DFT results

GaLa4Te3 (space group P2/c, #13) was studied in r²SCAN+rVV10, where its formation energy equals -1.57 eV per atom. InZn8Au2 (space group C2/m, #12) was studied in r2SCAN, where its formation energy equals -0.03 eV per atom. CuZr4As (space group P4/mcc, #124) was studied in r2SCAN, where its formation energy equals -0.55 eV per atom. Within r2SCAN, the random-alloy phase of Nb2Al0.25In0.75C (space group P63/mmc, #194) is found to have a formation energy of -0.54 eV per atom. Within optB88-vdW, lanthanum scandate (space group Imma, #74) (remark: doubtful: it includes the strain energy of another functional's geometry) is found to have a formation energy of -3.88 eV per atom. Within r²SCAN+rVV10, C6H9BrINO (space group P21/c, #14) is found to have a formation energy of -0.26 eV per atom. Within rev-vdW-DF2, Hf3SSe3Te2 (space group P3m1, #156) is found to have a formation energy of -1.22 eV per atom. RhMoTa2 (space group P4/mmm, #123) was studied in r2SCAN, where its formation energy equals -0.37 eV per atom.